First-principles data

* C49 TiSi$_{2}$, under uniaxial strain of +3% in the [001] direction: HSE06 average DOS within approximately ±0.2 eV of the Fermi level 0.210 states/eV per atom, strain energy E$_{s}$ 11.40 meV/atom, tension-positive uniaxial stress 8.563 GPa
* Mg$_{4}$AuSn$_{3}$ (space group P4/mmm, no. 123): r2SCAN shear elastic modulus 12.2 GPa, Young's modulus 34.0 GPa, Poisson coefficient 0.40, ρ$_{calc}$ 6.13 g/cc, bulk modulus 55.9 GPa, universal anisotropic index 0.16
* TlGeS$_{3}$ (space group P$\bar{3}$1m, no. 162): PET-OMAD-S+D3(BJ) (machine-learned potential) shear modulus (VRH average) 17.81 GPa, E$_{VRH}$ 46.96 GPa, C$_{11}$ 96.13 GPa, C$_{12}$ 41.50 GPa, C$_{13}$ 20.76 GPa, C$_{33}$ 53.75 GPa
* Ga$_{4}$Al$_{2}$O$_{9}$ (space group P$\bar{3}$c1, no. 165), 600 K: r2SCAN a-axis phonon thermal conductivity κ$_{ph}$ 5.5 W/mK, lattice thermal conductivity along the b axis 5.5 W/mK, κ$_{L}$ along c 7.0 W/mK
* Ag$_{5}$CrBr$_{8}$ (space group Cmmm, no. 65): r2SCAN+U+rVV10 Bader volume averaged over Ag sites 19.9 Å^3, Bader volume averaged over Cr sites 10.3 Å^3, Bader volume averaged over Br sites 31.2 Å^3
* YZn$_{2}$MoO$_{6}$ (space group Pca2$_{1}$, no. 29): r2SCAN (remark: the magnetic order is undecided) total magnetic moment per atom 0.05 μB per atom
* Ba$_{2}$GeTe$_{4}$ (space group P2$_{1}$/m, no. 11): HSE06 volume per atom 38.8 Å³ per atom
* D022 TaAl$_{3}$ (space group I4/mmm, no. 139): r2SCAN (remark: may be too low, without LO-TO splitting) maximum phonon frequency 404 cm^-1